DFT results

Within EAM (force field), CoPt2Fe (R-3m) is found to have a volume of the unit cell (hexagonal axes, 12 atoms) of 153.3 Å³ and a volume per atom of 12.78 Å³. Within r2SCAN, hexagonal Ti₅AgSb₃ (P6₃/mcm, no. 193) is found to have a unit cell volume of 329.6 Å³ and a number of atoms in the cell of 18. Within HSE06+D3(BJ), tetragonal Na₂HOCl (P4mm, no. 99) is found to have a volume of the conventional unit cell of 73.08 Å³ and a number of formula units Z of 1. Within PBEsol, trigonal GaAlP₂ (P3m1, no. 156) is found to have a cell volume V of 81.15 Å³ and a number of formula units Z of 1. triclinic La₁₃Au₂ (P-1, no. 2) was studied in r2SCAN, where its unit cell volume (Z = 1) equals 524.1 Å³. Within LDA, monoclinic MoReS₄ (Cm, no. 8) is found to have a unit cell volume (Z = 2) of 199.6 Å³. Within TPSS, SnSi7 (P-4m2) is found to have a cell volume of 175.0 Å³ and a number of formula units Z of 1. tetragonal URh₂GaGe (P4/nmm, no. 129) was studied in r2SCAN, where its unit-cell volume equals 177.7 Å³, its number of atoms in the cell equals 10 and its volume per atom equals 17.77 Å³. orthorhombic CaPd₅Au₇ (Imm2, no. 44) was studied in r2SCAN, where its unit-cell volume (26 atoms) equals 464.9 Å³. tetragonal Bi₂GeS (I-42d, no. 122) was studied in LDA (remark: doubtful: it relaxed to a cell whose proportions differ from the given one's by over 8%), where its volume of the unit cell equals 508.6 Å³ and its number of atoms in the cell equals 16. Within PET-MAD-S 1.6+D3(BJ) (machine-learned potential), tetragonal InGaSb₂ (I-42d, no. 122) is found to have a unit-cell volume (16 atoms) of 500.4 Å³. Within LDA, orthorhombic GeSi₃O₈ (Cmmm, no. 65) is found to have a cell volume V of 195.0 Å³ and a number of formula units Z of 2. Within PBEsol, tetragonal K₅LiO₂Po (P4/mmm, no. 123) is found to have a cell volume (Z = 1) of 259.3 Å³. orthorhombic Ti₄Ga₃Al (Pmm2, no. 25) was studied in r2SCAN, where its cell volume equals 127.9 Å³ and its number of formula units Z equals 1. monoclinic BiCdO₂Cl (P2₁/m, no. 11) was studied in r2SCAN+D4, where its cell volume V (10 atoms) equals 186.8 Å³ and its volume per atom equals 18.68 Å³. Within r2SCAN+D3(BJ), trigonal In₄Se₃S (P3m1, no. 156) is found to have a cell volume V of 230.8 Å³ and a number of atoms in the cell of 8.